crystal  space group  theory  result
Zr$_2$GeSi$_3$  C2/m, monoclinic  PET-OMat-S (machine-learned potential)  unit-cell volume 413.6 Å³; number of formula units Z 4
Au$_2$P$_2$SeS$_3$  Cm, monoclinic  rVV10  unit-cell volume 373.1 Å³; number of atoms in the cell 16; volume per atom 23.32 Å³
CaBaGe$_2$O$_6$  Fm$\bar{3}$m, cubic  PBEsol  unit-cell volume 449.2 Å³; number of formula units Z 4; volume per atom 11.23 Å³
Zn$_3$Zr$_2$  Fdd2, orthorhombic  r²SCAN+rVV10  unit-cell volume (40 atoms) 699.5 Å³
Al$_4$CuIr  P4/mcc, tetragonal  rev-vdW-DF2  unit-cell volume 188.0 Å³; number of atoms in the cell 12; volume per atom 15.66 Å³
RhY$_3$  Pnma, orthorhombic  r2SCAN  unit-cell volume (16 atoms) 436.2 Å³
rocksalt calcium sulphide  Fm$\bar{3}$m, cubic  LDA  unit-cell volume 172.1 Å³; number of atoms in the cell 8
ZnPtF$_6$  R$\bar{3}$, rhombohedral  r2SCAN  unit-cell volume (hexagonal axes, 24 atoms) 295.0 Å³
Sc$_2$Cu$_3$RbTe$_5$  Cmcm, orthorhombic  r2SCAN  unit-cell volume (44 atoms) 1144 Å³
CdMg$_2$Pd$_9$  P$\bar{3}$m1, trigonal  HISS  unit-cell volume (Z = 1) 186.6 Å³
Ni$_3$PdSi$_2$  P$\bar{3}$m1, trigonal  MACE-MPA-0 (machine-learned potential)  unit-cell volume (6 atoms) 71.01 Å³
GaAc$_2$LaN$_3$  P2$_1$, monoclinic  r2SCAN  unit-cell volume (28 atoms) 560.6 Å³; volume per atom 20.02 Å³
Cd$_2$MgSSe$_2$  Imm2, orthorhombic  AM05  unit-cell volume (12 atoms) 318.2 Å³
In$_2$ScTe$_2$S$_2$  Cm, monoclinic  r2SCAN  unit-cell volume 379.1 Å³; number of formula units Z 2
ordered InP$_{0.5}$As$_{0.5}$  Pm, monoclinic  SevenNet-l3i5 (machine-learned potential)  unit-cell volume 336.3 Å³; number of atoms in the cell 12
In$_2$Li$_3$  R$\bar{3}$m, rhombohedral  r2SCAN  unit-cell volume (hexagonal axes) 284.2 Å³; number of atoms in the cell 15
LiBC$_2$O$_6$  C222$_1$, orthorhombic  r2SCAN  unit-cell volume (40 atoms) 423.6 Å³; volume per atom 10.59 Å³
BaAs$_2$  P2$_1$/m, monoclinic  r2SCAN  unit-cell volume 175.7 Å³; number of atoms in the cell 6
AlAg$_2$Co$_3$  C2/m, monoclinic  PBEsol  unit-cell volume 157.6 Å³; number of atoms in the cell 12; volume per atom 13.13 Å³
IrNbSi  F$\bar{4}$3m, cubic  r2SCAN  unit-cell volume 207.5 Å³; number of atoms in the cell 12
NbVHf$_2$O$_8$  Pmm2, orthorhombic  PET-OMat-S (machine-learned potential)  unit-cell volume (12 atoms) 130.6 Å³; volume per atom 10.89 Å³
LiWO2  F-43m  r2SCAN  unit-cell volume 586.9 Å³; number of formula units Z 16; volume per atom 9.170 Å³
Ti$_2$CO$_6$  C222, orthorhombic  PBE  unit-cell volume 277.5 Å³; number of formula units Z 2
Bi$_4$Sc$_6$SeS  C2, monoclinic  r2SCAN  unit-cell volume 587.3 Å³; number of atoms in the cell 24